## La2GaAl3 (space group Pmm2)
r²SCAN results
remark: metallic, and in good metals electrons carry most of the heat
κe (Wiedemann–Franz, 300 K): 17 W m⁻¹ K⁻¹
Pugh's ratio B/G: 1.28
longitudinal wave speed cL: 5.36 km/s
S-wave velocity VS: 3.31 km/s
Debye velocity: 3.65 km/s
Debye temperature θD: 371 K
minimum lattice thermal conductivity: 0.77 W m⁻¹ K⁻¹